r2SCAN meta-GGA run on ScFeGa [C2/m, no. 12] finished: site-averaged Fe spin moment (incl. induced contributions) = 1.82 μ_B
r2SCAN+rVV10 run on ReBr3 (rhenium tribromide) [R-3m, no. 166] finished: root-mean-square displacement of Re along one axis at 0 K = 0.031 Å, root-mean-square displacement of Br along one axis at 0 K = 0.048 Å
r2SCAN+rVV10 and r2SCAN run on vacancy-ordered double perovskite rubidium hexachlorotellurate [Fm-3m, no. 225] finished: frequency ω of the strongest infrared-active mode = 251 1/cm, integrated molar absorption coefficient of the strongest IR band = 1416 km/mol, total infrared intensity = 1583 km/mol, highest longitudinal-optic (LO) polar mode frequency = 302 1/cm
r2SCAN+rVV10 with HSE06 band edges run on film of Ag (111) on LaAlO3 (11−20) finished: φBn = 1.59 eV
r2SCAN meta-GGA run on Zr4N5 [I4/m] finished: cell volume per atom = 13.1 Å³ per atom
r2SCAN meta-GGA run on Sc4ZrNi [P4/mmm, no. 123] finished: spectral extent of optical hyperbolicity = 0.00 eV, mean imaginary part of the interband dielectric function from 800 to 2500 nm = 37
r2SCAN+rVV10 run on AcBiOSe2 [P4/nmm, no. 129] finished: conduction-band effective mass = 0.18 m_0
r2SCAN meta-GGA run on Ba5Ag [C2/m, no. 12] finished: plasma frequency = 1.29 eV, √⟨v_F²⟩ = 2.00 ×10⁵ m/s, electrical resistivity times electron MFP = 63.1 ×10⁻¹⁶ Ω m², minimum unscreened plasma frequency = 0.71 eV, maximum plasma energy ħω_p = 1.93 eV, ρλ product along the best axis = 29.6 ×10⁻¹⁶ Ω m²
r2SCAN meta-GGA run on Sr4Rh2ZrO9 [P321, no. 150] finished: conduction-band effective mass = 8.20 m_0
r2SCAN meta-GGA run on SrAl [Pmmn] finished: n(Al 3p) per atom summed over filled states = 2.8, occupied Al 3p band center relative to the Fermi level = -2.01 eV
r2SCAN meta-GGA run on Ge5C [P21, no. 4], +4.5% uniaxial strain along [010], other dimensions held finished: minimum optical phonon frequency ω_min at the Γ point (imaginary modes negative) = 58.14 1/cm
r2SCAN meta-GGA run on Sr2CoAuN [P4/mmm], (001) surface, ending in CoAu over Sr2N finished: work function Φ = 4.03 eV
r2SCAN meta-GGA run on La2ZnGa4Al3 [P-4m2, no. 115] finished: average partial charge on lanthanum by Bader partitioning = 1.43 e, average partial charge on zinc by Bader partitioning = -0.19 e, average partial charge on gallium by Bader partitioning = -1.45 e, average partial charge on aluminum by Bader partitioning = 1.05 e
DFT (PBEsol) run on CaAg2SiSeS3 [P1, no. 1] finished: formation energy = -0.79 eV/atom
r2SCAN meta-GGA run on Gd6WO12 [R-3, no. 148], at 600 K finished: κL = 2.2 W/mK, lattice contribution to thermal conductivity in the isotopically pure limit = 2.2 W/mK, lattice thermal conductivity κL for 100 nm grains = 1.9 W/mK, phonon thermal diffusivity Dph = 0.81 mm²/s, constant-volume volumetric heat capacity ρc_v = 2.77 MJ/(m³ K), Cv-weighted anharmonic phonon linewidth as % of frequency = 5.7
HISS run on AgSnSb2 [Cmmm, no. 65] (remark: without LO-TO splitting) finished: highest-frequency Γ mode without LO–TO splitting = 126 1/cm
HSE06 hybrid DFT run on Ra3AlO5 [I4/mcm, no. 140] finished: calculated band-gap energy = 0.00 eV
vdW-DF3-opt2 run on L12 ZrAl3 [Pm-3m] finished: minimum optical phonon frequency ω_min at the Γ point (imaginary modes negative) = 207.5 1/cm
HSE06 hybrid DFT run on SiC (silicon carbide) [P3m1, no. 156], carbon self-interstitial finished: (+/2+) charge transition level above the VBM = 0.72 eV, (+/2+) charge transition level below the CBM = 1.91 eV, (0/+) charge transition level above the VBM = 1.50 eV, (0/+) charge transition level below the CBM = 1.13 eV, (-/0) charge transition level above the VBM = 2.46 eV, (-/0) charge transition level below the CBM = 0.18 eV
r2SCAN meta-GGA run on Mg4TeS3 [P-43m] finished: crystal density = 2.660 g/cm³, average nearest-neighbor distance = 2.511 Å, a = 5.852 Å, average bond length from Te to its 4 closest atoms = 2.700 Å, average bond length from S to its 4 closest atoms = 2.484 Å
r2SCAN with spin–orbit coupling run on 3R-molybdenum diselenide, electrons as charge carriers (remark: The undoped crystal's own electrons and holes change the coefficient by 10 μV/K or more up to 10¹⁸ per cm³ at 900 K, and the second set's often at heavier doping and lower temperature too. Those values hang on the gap, and on giving electrons and holes the same relaxation time. r2SCAN usually makes a gap too narrow. HSE06 gives these bands a gap of 1.37 eV) finished: Seebeck coefficient S at T = 300 K and doping concentration 1e+18 cm⁻³ = -594 μV/K, Seebeck coefficient S at T = 300 K and doping concentration 1e+19 cm⁻³ = -397 μV/K, Seebeck coefficient S at T = 300 K and doping concentration 1e+20 cm⁻³ = -217 μV/K, Seebeck coefficient S at T = 300 K and doping concentration 1e+21 cm⁻³ = -91 μV/K
HSE06 hybrid DFT run on CaF2 (calcium fluoride) [Fm-3m, no. 225], +3% biaxial strain in the (110) plane finished: calculated band-gap energy = 9.11 eV; vs expt.: unstrained CaF2 (Fm-3m): band gap = 12.0 eV (298 K)
r2SCAN+rVV10 and r2SCAN run on RbYbBr3 [Pnma, no. 62] finished: dimensionless Fröhlich coupling strength for electrons = 2.70, binding energy of the electron polaron = 43 meV, electron polaron mass = 0.55 m_0, average LO phonon energy = 15 meV
r2SCAN and HSE06 run on Ba2AgTeO6 [I4/m] finished: frequency ω of the strongest infrared-active mode = 329 1/cm, integrated molar absorption coefficient of the strongest IR band = 3012 km/mol, total infrared intensity = 8671 km/mol, highest longitudinal-optic (LO) polar mode frequency = 683 1/cm
r2SCAN with spin–orbit coupling run on ZnBe2Se3 [Cc, no. 9], hole transport finished: Seebeck coefficient S at T = 600 K and doping concentration 1e+18 cm⁻³ = 605 μV/K, Seebeck coefficient S at T = 600 K and doping concentration 1e+19 cm⁻³ = 408 μV/K, Seebeck coefficient S at T = 600 K and doping concentration 1e+20 cm⁻³ = 222 μV/K, Seebeck coefficient S at T = 600 K and doping concentration 1e+21 cm⁻³ = 90 μV/K
r2SCAN+rVV10 shifted to the HSE06 gap run on BaCaMgBi2 [Cmc21, no. 36] finished: static refractive index n(0) = 3.28, electronic dielectric constant = 10.8, index of refraction at 589 nm = 4.47, long-wavelength birefringence = 0.079, birefringence Δn at 589 nm = 0.508, optical absorption edge at 1 μm⁻¹ (direct transitions only) = 1.27 eV
r2SCAN+U+rVV10 run on HgFe2Br6Cl2 [P-3, no. 147] finished: hole effective mass mh* in the (001) plane = 4.2 m_0, mh* (∥ c) = 2.6 m_0
r2SCAN meta-GGA run on LaAuO3(110) slab [Pbcm, no. 57], top layer 2 O, then La finished: surface energy γ = 0.97 J/m2
r2SCAN meta-GGA run on CsCrO3Cl (cesium chlorochromate) [Pnma, no. 62] finished: bandgap pressure coefficient αP = -29.9 meV/GPa, calculated change in band gap per unit volumetric strain = 0.42 eV, calculated dE_g^dir/d ln V = 0.49 eV, bulk modulus (K) = 14.1 GPa
r2SCAN meta-GGA run on Tl2CeOs3O12 [R-3m, no. 166] finished: net magnetization = 0.00 Bohr magnetons per atom
DFT-LDA run on WMo2SSe5 [Cm, no. 8], nanosheet, 1 layer finished: conduction-band effective mass = 0.50 m_0
r2SCAN with spin–orbit coupling run on Zn2GeSiAs4 [I-4, no. 82] finished: spin-orbit splitting energy Δ0 of the valence band = 0.29 eV, spin-orbit-induced spin splitting in the valence band = 2 meV, coefficient α of the SOC-induced valence-band spin splitting = 0.19 eV Å, CB spin splitting = 1 meV, conduction-band spin-splitting coefficient α = 0.09 eV Å